First-principles data

[r²SCAN+rVV10] amorphous Ag25Ge9Te66 (remark: a learned potential made the glass; its conductivities tend to be high): minimum thermal conductivity at 300 K (Cahill-Pohl model) = 0.30 W/m-K, κ_min (Cahill-Pohl, high-T limit) = 0.31 W/m-K, longitudinal sound speed cL = 2.62 km s⁻¹, shear-wave velocity VS = 1.35 km s⁻¹